First-principles data

a-Hf0.51Al0.34Ti0.15O1.83 | r2SCAN+rVV10 (remark: a learned potential made the glass) | Cahill-Pohl minimum thermal conductivity at 300 K 1.1 W/(m K) | Cahill-Pohl minimum thermal conductivity at high temperature 1.2 W/(m K) | longitudinal speed of sound 5.45 km/s | transverse speed of sound 2.85 km/s
a-Y0.49Zr0.3Hf0.21O1.75 | r2SCAN+rVV10 (remark: a learned potential made the glass) | Cahill-Pohl minimum thermal conductivity at 300 K 0.95 W/(m K) | Cahill-Pohl minimum thermal conductivity at high temperature 1.1 W/(m K) | longitudinal speed of sound 5.35 km/s | transverse speed of sound 2.79 km/s
amorphous Sn48Zn34W18 oxide | r2SCAN+rVV10 (remark: a learned potential made the glass) | Cahill-Pohl minimum thermal conductivity at 300 K 0.85 W/(m K) | Cahill-Pohl minimum thermal conductivity at high temperature 0.94 W/(m K) | longitudinal speed of sound 4.54 km/s | transverse speed of sound 2.37 km/s
a-Ge0.38Se0.33Sb0.29 | r2SCAN+rVV10 (remark: a learned potential made the glass; its conductivities tend to be high) | Cahill-Pohl minimum thermal conductivity at 300 K 0.36 W/(m K) | Cahill-Pohl minimum thermal conductivity at high temperature 0.37 W/(m K) | longitudinal speed of sound 2.88 km/s | transverse speed of sound 1.60 km/s
a-GaSnInOx (Ga:Sn:In = 38:33:29) | r2SCAN+rVV10 (remark: a learned potential made the glass) | Cahill-Pohl minimum thermal conductivity at 300 K 0.94 W/(m K) | Cahill-Pohl minimum thermal conductivity at high temperature 1.1 W/(m K) | longitudinal speed of sound 5.10 km/s | transverse speed of sound 2.60 km/s
a-Zr0.32Ta0.27Al0.26Hf0.15O2 | r2SCAN+rVV10 (remark: a learned potential made the glass) | Cahill-Pohl minimum thermal conductivity at 300 K 0.98 W/(m K) | Cahill-Pohl minimum thermal conductivity at high temperature 1.1 W/(m K) | longitudinal speed of sound 5.08 km/s | transverse speed of sound 2.74 km/s
a-In0.68Ge0.19Zn0.13O1.53 | r2SCAN+rVV10 (remark: a learned potential made the glass) | Cahill-Pohl minimum thermal conductivity at 300 K 0.89 W/(m K) | Cahill-Pohl minimum thermal conductivity at high temperature 0.99 W/(m K) | longitudinal speed of sound 4.95 km/s | transverse speed of sound 2.43 km/s
amorphous In70Si21Zn9 oxide | r2SCAN+rVV10 (remark: a learned potential made the glass) | Cahill-Pohl minimum thermal conductivity at 300 K 0.92 W/(m K) | Cahill-Pohl minimum thermal conductivity at high temperature 1.0 W/(m K) | longitudinal speed of sound 4.98 km/s | transverse speed of sound 2.58 km/s
amorphous Zn38Ge30W20Ga12 oxide | r2SCAN+rVV10 (remark: a learned potential made the glass) | Cahill-Pohl minimum thermal conductivity at 300 K 0.77 W/(m K) | Cahill-Pohl minimum thermal conductivity at high temperature 0.83 W/(m K) | longitudinal speed of sound 4.12 km/s | transverse speed of sound 2.18 km/s
amorphous Hf65Zr35 oxynitride with 39% N | r2SCAN+rVV10 (remark: a learned potential made the glass) | Cahill-Pohl minimum thermal conductivity at 300 K 0.96 W/(m K) | Cahill-Pohl minimum thermal conductivity at high temperature 1.1 W/(m K) | longitudinal speed of sound 5.21 km/s | transverse speed of sound 2.71 km/s
a-Sb0.51Te0.36Si0.13 | r2SCAN+rVV10 (remark: a learned potential made the glass; its conductivities tend to be high) | Cahill-Pohl minimum thermal conductivity at 300 K 0.27 W/(m K) | Cahill-Pohl minimum thermal conductivity at high temperature 0.27 W/(m K) | longitudinal speed of sound 2.41 km/s | transverse speed of sound 1.33 km/s
amorphous lanthanum aluminum hafnium oxynitride (La0.47Al0.28Hf0.25O0.746N0.586) | r2SCAN+rVV10 (remark: a learned potential made the glass) | Cahill-Pohl minimum thermal conductivity at 300 K 0.80 W/(m K) | Cahill-Pohl minimum thermal conductivity at high temperature 0.87 W/(m K) | longitudinal speed of sound 4.69 km/s | transverse speed of sound 2.42 km/s
a-Ta0.67Ge0.24Ba0.09O2.25 | r2SCAN+rVV10 (remark: a learned potential made the glass) | Cahill-Pohl minimum thermal conductivity at 300 K 0.73 W/(m K) | Cahill-Pohl minimum thermal conductivity at high temperature 0.78 W/(m K) | longitudinal speed of sound 3.94 km/s | transverse speed of sound 2.18 km/s
amorphous silicon magnesium oxynitride (Si0.73Mg0.27O0.399N0.888) | r2SCAN+rVV10 (remark: a learned potential made the glass) | Cahill-Pohl minimum thermal conductivity at 300 K 1.5 W/(m K) | Cahill-Pohl minimum thermal conductivity at high temperature 2.1 W/(m K) | longitudinal speed of sound 8.70 km/s | transverse speed of sound 5.00 km/s
amorphous Hf61Zr32Y7 oxide | r2SCAN+rVV10 (remark: a learned potential made the glass) | Cahill-Pohl minimum thermal conductivity at 300 K 0.98 W/(m K) | Cahill-Pohl minimum thermal conductivity at high temperature 1.1 W/(m K) | longitudinal speed of sound 5.29 km/s | transverse speed of sound 2.67 km/s
amorphous aluminum yttrium oxynitride (Al0.53Y0.47O0.83N0.447) | r2SCAN+rVV10 (remark: a learned potential made the glass) | Cahill-Pohl minimum thermal conductivity at 300 K 1.1 W/(m K) | Cahill-Pohl minimum thermal conductivity at high temperature 1.3 W/(m K) | longitudinal speed of sound 6.48 km/s | transverse speed of sound 3.47 km/s
amorphous Si73Al27 oxynitride with 73% N | r2SCAN+rVV10 (remark: a learned potential made the glass) | Cahill-Pohl minimum thermal conductivity at 300 K 1.5 W/(m K) | Cahill-Pohl minimum thermal conductivity at high temperature 2.2 W/(m K) | longitudinal speed of sound 9.24 km/s | transverse speed of sound 5.33 km/s
a-Zn0.46In0.26Sn0.15Ga0.13O1.34 | r2SCAN+rVV10 (remark: a learned potential made the glass) | Cahill-Pohl minimum thermal conductivity at 300 K 0.96 W/(m K) | Cahill-Pohl minimum thermal conductivity at high temperature 1.1 W/(m K) | longitudinal speed of sound 5.19 km/s | transverse speed of sound 2.61 km/s
amorphous hafnium zirconium yttrium oxynitride (Hf0.44Zr0.35Y0.21O1.676N0.146) | r2SCAN+rVV10 (remark: a learned potential made the glass) | Cahill-Pohl minimum thermal conductivity at 300 K 0.96 W/(m K) | Cahill-Pohl minimum thermal conductivity at high temperature 1.1 W/(m K) | longitudinal speed of sound 5.27 km/s | transverse speed of sound 2.71 km/s
amorphous In82Zn12W6 oxide | r2SCAN+rVV10 (remark: a learned potential made the glass) | Cahill-Pohl minimum thermal conductivity at 300 K 0.86 W/(m K) | Cahill-Pohl minimum thermal conductivity at high temperature 0.95 W/(m K) | longitudinal speed of sound 4.81 km/s | transverse speed of sound 2.35 km/s
a-Se-As-Te (20 at.% As and 20 at.% Te, balance Se) | r2SCAN+rVV10 (remark: a learned potential made the glass; its conductivities tend to be high) | Cahill-Pohl minimum thermal conductivity at 300 K 0.25 W/(m K) | Cahill-Pohl minimum thermal conductivity at high temperature 0.25 W/(m K) | longitudinal speed of sound 2.16 km/s | transverse speed of sound 1.12 km/s
a-Zr0.47La0.28Y0.25O1.73 | r2SCAN+rVV10 (remark: a learned potential made the glass) | Cahill-Pohl minimum thermal conductivity at 300 K 0.92 W/(m K) | Cahill-Pohl minimum thermal conductivity at high temperature 1.0 W/(m K) | longitudinal speed of sound 5.39 km/s | transverse speed of sound 2.76 km/s
a-Hf0.59La0.41O1.79 | r2SCAN+rVV10 (remark: a learned potential made the glass) | Cahill-Pohl minimum thermal conductivity at 300 K 0.79 W/(m K) | Cahill-Pohl minimum thermal conductivity at high temperature 0.85 W/(m K) | longitudinal speed of sound 4.43 km/s | transverse speed of sound 2.27 km/s
amorphous B56Si22H14O8 at 1.694 g/cm³ | r2SCAN+rVV10 (remark: a learned potential made the glass) | Cahill-Pohl minimum thermal conductivity at 300 K 1.3 W/(m K) | Cahill-Pohl minimum thermal conductivity at high temperature 1.6 W/(m K) | longitudinal speed of sound 7.17 km/s | transverse speed of sound 4.42 km/s